First-principles data

* CoPd3Ni4 in P4/mmm: PBEsol conventional cell volume 96.79 Å³, number of atoms in the cell 8
* MgNi3In2 in P-3m1: r²SCAN conventional cell volume 87.72 Å³, number of atoms in the cell 6, volume per atom 14.62 Å³
* Nb4SiC2 in Cmcm: r²SCAN conventional cell volume 381.9 Å³, number of formula units Z 4
* NbSiBi in P4/nmm: HSE06 conventional cell volume (Z = 2) 115.1 Å³